Calculated properties

YRbO2 (R-3m, #166), F substitutional on O by r2SCAN with HSE06 band edges → transition level above valence band (+1/0) 5.12 eV, transition level below conduction band (+1/0) 0.04 eV
Rh2Ni15La2 (R-3m, #166) by DFT (r2SCAN) → mean Bader basin volume (La) 18.9 Å³, mean Bader basin volume (Ni) 12.1 Å³, mean Bader basin volume (Rh) 15.1 Å³
Ca5As3H (P63/mcm, #193) by DFT (r2SCAN) → quadrupole coupling size (H) 0.0038 MHz, highest NQR line (H) 0.0028 MHz
Au2Zr (I4/mmm, #139) by DFT-LDA → magnetic moment 0.00 μB/atom